Calculated properties

r2SCAN+rVV10 predicts that scandium sesquisulfide [P-3m1] (temperature: 300 K) has a phonon thermal conductivity of 7.1 W m⁻¹ K⁻¹, a kL (no isotope scattering) of 7.1 W m⁻¹ K⁻¹, a lattice contribution to the thermal conductivity with 100 nm grains of 4.7 W m⁻¹ K⁻¹, a phonon thermal diffusivity Dph of 4.1 mm²/s, a ρc_v of 1.72 MJ/(m³ K) and a heat-capacity-weighted relative anharmonic linewidth (% of phonon frequency) of 1.5.
r²SCAN predicts that triclinic dimagnesium diborate (temperature: 300 K) has a phonon thermal conductivity of 11 W m⁻¹ K⁻¹, a kL (no isotope scattering) of 11 W m⁻¹ K⁻¹, a lattice contribution to the thermal conductivity with 100 nm grains of 7.6 W m⁻¹ K⁻¹, a phonon thermal diffusivity Dph of 4.2 mm²/s, a ρc_v of 2.64 MJ/(m³ K) and a heat-capacity-weighted relative anharmonic linewidth (% of phonon frequency) of 1.3.
Experimentally, ZnCO3 (smithsonite, R-3c) has a thermal conductivity of 2.56 W/(m K) (298 K). r²SCAN predicts that zinc(II) carbonate [Pnma] (temperature: 300 K) has a phonon thermal conductivity of 3.2 W m⁻¹ K⁻¹, a kL (no isotope scattering) of 3.2 W m⁻¹ K⁻¹, a lattice contribution to the thermal conductivity with 100 nm grains of 2.6 W m⁻¹ K⁻¹, a phonon thermal diffusivity Dph of 1.2 mm²/s, a ρc_v of 2.71 MJ/(m³ K) and a heat-capacity-weighted relative anharmonic linewidth (% of phonon frequency) of 3.6.
r²SCAN gives AgLa2S5Y [Cmc2_1] (temperature: 300 K) a phononic part of the thermal conductivity for heat flow along the crystallographic a axis of 1.1 W m⁻¹ K⁻¹, a LTC along the b-axis of 0.54 W m⁻¹ K⁻¹ and a lattice thermal conductivity along [001] of 0.54 W m⁻¹ K⁻¹.
r2SCAN+U predicts that manganese gallium oxide [I-4] (temperature: 300 K) has a phononic part of the thermal conductivity for heat flow along the crystallographic a axis of 14 W m⁻¹ K⁻¹, a LTC along the b-axis of 14 W m⁻¹ K⁻¹ and a lattice thermal conductivity along [001] of 18 W m⁻¹ K⁻¹.
r²SCAN gives Ga2S2Se2Zn [C2] (temperature: 300 K) a phononic part of the thermal conductivity for heat flow along the crystallographic a axis of 9.1 W m⁻¹ K⁻¹, a LTC along the b-axis of 13 W m⁻¹ K⁻¹ and a lattice thermal conductivity along [001] of 9.3 W m⁻¹ K⁻¹.
r²SCAN gives MgPt(BO3)2 [R-3] (at 600 K) a phononic part of the thermal conductivity for heat flow along the crystallographic a axis of 14 W m⁻¹ K⁻¹, a LTC along the b-axis of 14 W m⁻¹ K⁻¹ and a lattice thermal conductivity along [001] of 7.0 W m⁻¹ K⁻¹.
r²SCAN gives Lu3O7Ru [Amm2] (temperature: 600 K) a phonon thermal conductivity of 1.9 W m⁻¹ K⁻¹, a kL (no isotope scattering) of 1.9 W m⁻¹ K⁻¹, a lattice contribution to the thermal conductivity with 100 nm grains of 1.7 W m⁻¹ K⁻¹, a phonon thermal diffusivity Dph of 0.61 mm²/s, a ρc_v of 3.16 MJ/(m³ K) and a heat-capacity-weighted relative anharmonic linewidth (% of phonon frequency) of 7.2.
r²SCAN gives MnS6ScY2 [P2_1/c] (temperature: 300 K) a phononic part of the thermal conductivity for heat flow along the crystallographic a axis of 1.9 W m⁻¹ K⁻¹, a LTC along the b-axis of 2.0 W m⁻¹ K⁻¹ and a lattice thermal conductivity along [001] of 2.0 W m⁻¹ K⁻¹.
r²SCAN gives B5CuO10Tm [Ibam] (temperature: 300 K) a phonon thermal conductivity of 5.4 W m⁻¹ K⁻¹, a kL (no isotope scattering) of 5.5 W m⁻¹ K⁻¹, a lattice contribution to the thermal conductivity with 100 nm grains of 4.3 W m⁻¹ K⁻¹, a phonon thermal diffusivity Dph of 2.2 mm²/s, a ρc_v of 2.43 MJ/(m³ K) and a heat-capacity-weighted relative anharmonic linewidth (% of phonon frequency) of 1.8.
r²SCAN predicts that B3Li5Na4O9 [C2/c] (temperature: 300 K) has a phonon thermal conductivity of 1.6 W m⁻¹ K⁻¹, a kL (no isotope scattering) of 1.6 W m⁻¹ K⁻¹, a lattice contribution to the thermal conductivity with 100 nm grains of 1.5 W m⁻¹ K⁻¹, a phonon thermal diffusivity Dph of 0.55 mm²/s and a ρc_v of 2.83 MJ/(m³ K).
r²SCAN predicts that delafossite CuLaO2 (temperature: 300 K) has a phonon thermal conductivity of 15 W m⁻¹ K⁻¹, a kL (no isotope scattering) of 15 W m⁻¹ K⁻¹, a lattice contribution to the thermal conductivity with 100 nm grains of 6.3 W m⁻¹ K⁻¹, a phonon thermal diffusivity Dph of 7.6 mm²/s, a ρc_v of 1.93 MJ/(m³ K) and a heat-capacity-weighted relative anharmonic linewidth (% of phonon frequency) of 2.6.
r2SCAN+U gives CoK4O4 [P4_2/nmc] (temperature: 300 K) a phonon thermal conductivity of 1.5 W m⁻¹ K⁻¹, a kL (no isotope scattering) of 1.5 W m⁻¹ K⁻¹, a lattice contribution to the thermal conductivity with 100 nm grains of 1.3 W m⁻¹ K⁻¹, a phonon thermal diffusivity Dph of 0.74 mm²/s, a ρc_v of 2.04 MJ/(m³ K) and a heat-capacity-weighted relative anharmonic linewidth (% of phonon frequency) of 5.7.
r²SCAN predicts that Ba2Mg(BO3)2 [R-3m] (at 300 K) has a phonon thermal conductivity of 3.2 W m⁻¹ K⁻¹, a kL (no isotope scattering) of 3.2 W m⁻¹ K⁻¹, a lattice contribution to the thermal conductivity with 100 nm grains of 2.8 W m⁻¹ K⁻¹, a phonon thermal diffusivity Dph of 1.4 mm²/s, a ρc_v of 2.29 MJ/(m³ K) and a heat-capacity-weighted relative anharmonic linewidth (% of phonon frequency) of 2.8.
r2SCAN+U predicts that laihunite (Fe3O8Si2) (temperature: 300 K) has a phononic part of the thermal conductivity for heat flow along the crystallographic a axis of 6.8 W m⁻¹ K⁻¹, a LTC along the b-axis of 8.0 W m⁻¹ K⁻¹ and a lattice thermal conductivity along [001] of 6.7 W m⁻¹ K⁻¹.
r²SCAN gives Hf2ZrNi4As4 [Pm] (at 600 K) (remark: metallic, and in good metals electrons carry most of the heat; the lattice part leaves out scattering by electrons, so may be too high) a phonon thermal conductivity of 2.1 W m⁻¹ K⁻¹, a kL (no isotope scattering) of 2.1 W m⁻¹ K⁻¹, a lattice contribution to the thermal conductivity with 100 nm grains of 1.7 W m⁻¹ K⁻¹, a phonon thermal diffusivity Dph of 0.83 mm²/s, a ρc_v of 2.56 MJ/(m³ K) and a heat-capacity-weighted relative anharmonic linewidth (% of phonon frequency) of 2.8.
r²SCAN gives Cr3Pt [Pm-3n] (at 600 K) (remark: metallic, and in good metals electrons carry most of the heat; the lattice part leaves out scattering by electrons, so may be too high) a phonon thermal conductivity of 6.0 W m⁻¹ K⁻¹, a kL (no isotope scattering) of 6.1 W m⁻¹ K⁻¹, a lattice contribution to the thermal conductivity with 100 nm grains of 4.5 W m⁻¹ K⁻¹, a phonon thermal diffusivity Dph of 2.1 mm²/s, a ρc_v of 2.92 MJ/(m³ K) and a heat-capacity-weighted relative anharmonic linewidth (% of phonon frequency) of 1.0.
r²SCAN predicts that Th2N2S [P-3m1] (at 600 K) has a phononic part of the thermal conductivity for heat flow along the crystallographic a axis of 9.4 W m⁻¹ K⁻¹, a LTC along the b-axis of 9.4 W m⁻¹ K⁻¹ and a lattice thermal conductivity along [001] of 4.8 W m⁻¹ K⁻¹.
r2SCAN+U gives F6GaNi [R-3] (temperature: 600 K) a phononic part of the thermal conductivity for heat flow along the crystallographic a axis of 4.7 W m⁻¹ K⁻¹, a LTC along the b-axis of 4.7 W m⁻¹ K⁻¹ and a lattice thermal conductivity along [001] of 6.6 W m⁻¹ K⁻¹.
r2SCAN+rVV10 predicts that BiLaS3 [P2_1/m] (temperature: 300 K) has a phononic part of the thermal conductivity for heat flow along the crystallographic a axis of 1.4 W m⁻¹ K⁻¹, a LTC along the b-axis of 2.7 W m⁻¹ K⁻¹ and a lattice thermal conductivity along [001] of 1.9 W m⁻¹ K⁻¹.
r2SCAN+rVV10 predicts that Ba2CaSe3 [P-3m1] (temperature: 600 K) has a phonon thermal conductivity of 1.9 W m⁻¹ K⁻¹, a kL (no isotope scattering) of 1.9 W m⁻¹ K⁻¹, a lattice contribution to the thermal conductivity with 100 nm grains of 1.5 W m⁻¹ K⁻¹, a phonon thermal diffusivity Dph of 1.5 mm²/s, a ρc_v of 1.27 MJ/(m³ K) and a heat-capacity-weighted relative anharmonic linewidth (% of phonon frequency) of 3.2.
r²SCAN gives Co5FeS8 [F-43m] (temperature: 300 K) a phonon thermal conductivity of 21 W m⁻¹ K⁻¹, a kL (no isotope scattering) of 21 W m⁻¹ K⁻¹, a lattice contribution to the thermal conductivity with 100 nm grains of 9.8 W m⁻¹ K⁻¹, a phonon thermal diffusivity Dph of 9.1 mm²/s, a ρc_v of 2.35 MJ/(m³ K) and a heat-capacity-weighted relative anharmonic linewidth (% of phonon frequency) of 0.52.
r2SCAN+rVV10 predicts that BrCl3K2Pd [Amm2] (temperature: 300 K) has a phonon thermal conductivity of 0.77 W m⁻¹ K⁻¹, a kL (no isotope scattering) of 0.78 W m⁻¹ K⁻¹, a lattice contribution to the thermal conductivity with 100 nm grains of 0.65 W m⁻¹ K⁻¹, a phonon thermal diffusivity Dph of 0.57 mm²/s, a ρc_v of 1.36 MJ/(m³ K) and a heat-capacity-weighted relative anharmonic linewidth (% of phonon frequency) of 5.8.
r2SCAN+rVV10 predicts that AuAsSe [Cm] (at 600 K) (remark: metallic, and in good metals electrons carry most of the heat; the lattice part leaves out scattering by electrons, so may be too high) has a phononic part of the thermal conductivity for heat flow along the crystallographic a axis of 0.91 W m⁻¹ K⁻¹, a LTC along the b-axis of 9.0 W m⁻¹ K⁻¹ and a lattice thermal conductivity along [001] of 3.9 W m⁻¹ K⁻¹.
r²SCAN predicts that yttrium oxytungstate [P4_2/mnm] (temperature: 300 K) has a phonon thermal conductivity of 7.2 W m⁻¹ K⁻¹, a kL (no isotope scattering) of 7.3 W m⁻¹ K⁻¹, a lattice contribution to the thermal conductivity with 100 nm grains of 5.2 W m⁻¹ K⁻¹, a phonon thermal diffusivity Dph of 3.0 mm²/s, a ρc_v of 2.38 MJ/(m³ K) and a heat-capacity-weighted relative anharmonic linewidth (% of phonon frequency) of 2.7.
r²SCAN gives CuWO4 [P-1] (at 600 K) a phonon thermal conductivity of 3.0 W m⁻¹ K⁻¹, a kL (no isotope scattering) of 3.0 W m⁻¹ K⁻¹, a lattice contribution to the thermal conductivity with 100 nm grains of 2.4 W m⁻¹ K⁻¹, a phonon thermal diffusivity Dph of 0.97 mm²/s, a ρc_v of 3.11 MJ/(m³ K) and a heat-capacity-weighted relative anharmonic linewidth (% of phonon frequency) of 4.4.
r²SCAN predicts that corundum-type indium sulphide (temperature: 300 K) has a phonon thermal conductivity of 3.8 W m⁻¹ K⁻¹, a kL (no isotope scattering) of 3.8 W m⁻¹ K⁻¹, a lattice contribution to the thermal conductivity with 100 nm grains of 2.3 W m⁻¹ K⁻¹, a phonon thermal diffusivity Dph of 2.2 mm²/s, a ρc_v of 1.71 MJ/(m³ K) and a heat-capacity-weighted relative anharmonic linewidth (% of phonon frequency) of 3.0.
r²SCAN gives monoclinic zirconium oxide [P2_1/c] (temperature: 600 K) a phonon thermal conductivity of 5.2 W m⁻¹ K⁻¹, a kL (no isotope scattering) of 5.2 W m⁻¹ K⁻¹, a lattice contribution to the thermal conductivity with 100 nm grains of 4.5 W m⁻¹ K⁻¹, a phonon thermal diffusivity Dph of 1.6 mm²/s, a ρc_v of 3.24 MJ/(m³ K) and a heat-capacity-weighted relative anharmonic linewidth (% of phonon frequency) of 3.6.
r2SCAN+U gives MgO3V [Cmcm] (temperature: 300 K) a phonon thermal conductivity of 13 W m⁻¹ K⁻¹, a kL (no isotope scattering) of 13 W m⁻¹ K⁻¹, a lattice contribution to the thermal conductivity with 100 nm grains of 7.5 W m⁻¹ K⁻¹, a phonon thermal diffusivity Dph of 5.9 mm²/s, a ρc_v of 2.14 MJ/(m³ K) and a heat-capacity-weighted relative anharmonic linewidth (% of phonon frequency) of 1.7.
r2SCAN+rVV10 gives FeNbS5 [P2_1/m] (temperature: 300 K) (remark: metallic, and in good metals electrons carry most of the heat; the lattice part leaves out scattering by electrons, so may be too high) a phononic part of the thermal conductivity for heat flow along the crystallographic a axis of 2.1 W m⁻¹ K⁻¹, a LTC along the b-axis of 11 W m⁻¹ K⁻¹ and a lattice thermal conductivity along [001] of 2.0 W m⁻¹ K⁻¹.
r2SCAN+U predicts that Ag2Mn(BO3)2 [R-3] (at 300 K) has a phononic part of the thermal conductivity for heat flow along the crystallographic a axis of 3.6 W m⁻¹ K⁻¹, a LTC along the b-axis of 3.6 W m⁻¹ K⁻¹ and a lattice thermal conductivity along [001] of 1.9 W m⁻¹ K⁻¹.
r2SCAN+rVV10 predicts that CuLa3Se7Sn [P6_3] (temperature: 600 K) has a phononic part of the thermal conductivity for heat flow along the crystallographic a axis of 0.71 W m⁻¹ K⁻¹, a LTC along the b-axis of 0.71 W m⁻¹ K⁻¹ and a lattice thermal conductivity along [001] of 0.73 W m⁻¹ K⁻¹.